Crystal & Symmetry & System & Functional & Remark & Result \\
\hline
monoclinic CuScSeS & #12 & hole carriers & HSE06 + SOC & - & highest power factor over relaxation time (300 K) 9.5 ×10¹⁰ W/(m K² s); highest power factor over relaxation time (600 K) 31 ×10¹⁰ W/(m K² s); highest power factor over relaxation time (900 K) 57 ×10¹⁰ W/(m K² s) \\
Ru2HfSi & Fm-3m & electrons & HSE06 + SOC & - & highest power factor over relaxation time (300 K) 45 ×10¹⁰ W/(m K² s); highest power factor over relaxation time (600 K) 87 ×10¹⁰ W/(m K² s); highest power factor over relaxation time (900 K) 120 ×10¹⁰ W/(m K² s) \\
orthorhombic CaBi$_2$Ta$_2$O$_9$ & - & electron transport & HSE06 + SOC & - & highest power factor over relaxation time (with a coefficient of at least 100 microvolt per K, 600 K) 13 ×10¹⁰ W/(m K² s) \\
tetradymite (Bi$_2$Te$_2$S) & #166 & electron transport & HSE06 + SOC & - & highest power factor over relaxation time (300 K) 2.2 ×10¹⁰ W/(m K² s); highest power factor over relaxation time (600 K) 6.8 ×10¹⁰ W/(m K² s) \\
tetragonal Nb$_2$Ir$_2$InSb & #122 & electron transport & HSE06 + SOC & - & highest power factor over relaxation time (300 K) 7.4 ×10¹⁰ W/(m K² s); highest power factor over relaxation time (600 K) 19 ×10¹⁰ W/(m K² s); highest power factor over relaxation time (900 K) 29 ×10¹⁰ W/(m K² s) \\
BaSrTi2N4 & P4mm & holes & HSE06 + SOC & - & highest power factor over relaxation time (300 K) 29 ×10¹⁰ W/(m K² s); highest power factor over relaxation time (600 K) 77 ×10¹⁰ W/(m K² s); highest power factor over relaxation time (900 K) 110 ×10¹⁰ W/(m K² s) \\
orthorhombic CuP$_4$N$_7$ & #31 & electron transport & r2SCAN + SOC & - & highest power factor over relaxation time (300 K) 24 ×10¹⁰ W/(m K² s); highest power factor over relaxation time (600 K) 42 ×10¹⁰ W/(m K² s); highest power factor over relaxation time (900 K) 48 ×10¹⁰ W/(m K² s) \\
triclinic AgCu$_3$In$_4$Te$_8$ & #1 & electron transport & HSE06 + SOC & - & highest power factor over relaxation time (with a coefficient of at least 100 microvolt per K, 300 K) 1.0 ×10¹⁰ W/(m K² s); highest power factor over relaxation time (with a coefficient of at least 100 microvolt per K, 600 K) 3.1 ×10¹⁰ W/(m K² s) \\
rhombohedral La$_3$SnO$_6$ & #148 & electron transport & r2SCAN + SOC & - & highest power factor over relaxation time (300 K) 7.7 ×10¹⁰ W/(m K² s); highest power factor over relaxation time (600 K) 5.5 ×10¹⁰ W/(m K² s); highest power factor over relaxation time (900 K) 4.1 ×10¹⁰ W/(m K² s) \\
tetragonal BiCu$_2$AlSe$_4$ & #121 & electron transport & HSE06 + SOC & - & highest power factor over relaxation time (with a coefficient of at least 100 microvolt per K, 600 K) 11 ×10¹⁰ W/(m K² s) \\
triclinic ZnInAlTe$_3$Se & #1 & hole carriers & HSE06 + SOC & - & highest power factor over relaxation time (with a coefficient of at least 100 microvolt per K, 300 K) 3.8 ×10¹⁰ W/(m K² s); highest power factor over relaxation time (with a coefficient of at least 100 microvolt per K, 600 K) 30 ×10¹⁰ W/(m K² s) \\
rhombohedral CdAlSbS & #160 & hole carriers & r2SCAN + SOC & The undoped crystal's own electrons and holes change the coefficient by 10 μV/K or more up to 10¹⁸ per cm³ at 600 K and up to 10¹⁹ at 900 K, and the second set's often at heavier doping and lower temperature too. Those values hang on the gap, and on giving electrons and holes the same relaxation time. r2SCAN usually makes a gap too narrow. HSE06 gives these bands a gap of 0.83 eV & highest power factor over relaxation time (300 K) 3.8 ×10¹⁰ W/(m K² s); highest power factor over relaxation time (600 K) 11 ×10¹⁰ W/(m K² s); highest power factor over relaxation time (900 K) 22 ×10¹⁰ W/(m K² s) \\